Computed values

compound  space group  method  result
Al₃B₃N₄P₂  Cm  vdW-DF-C09  unit cell volume 286.3 Å³; number of atoms in the cell 24
carbon diselenide  P4₂/mnm  PBEsol+D3  unit cell volume 166.7 Å³; number of atoms in the cell 6; volume per atom 27.78 Å³
In₃AlAs₃Bi  R3m  HSE  unit cell volume (hexagonal axes) 702.3 Å³; number of atoms in the cell 24; volume per atom 29.26 Å³
YPdSn  P6̄2m  SevenNet-l3i5 (machine-learned potential)  unit cell volume 199.2 Å³; number of atoms in the cell 9; volume per atom 22.13 Å³
InBTeF4  F-43m  LDA  unit cell volume 397.8 Å³; number of formula units Z 4
In3SbAs2  P3m1  GGA-PBEsol  unit cell volume 181.9 Å³; number of atoms in the cell 6
Pd₅AuP  P4/mmm  r²SCAN  unit cell volume 107.5 Å³; number of atoms in the cell 7; volume per atom 15.36 Å³
FeNiAl2  Fm-3m  r²SCAN  unit cell volume 189.4 Å³; number of atoms in the cell 16; volume per atom 11.84 Å³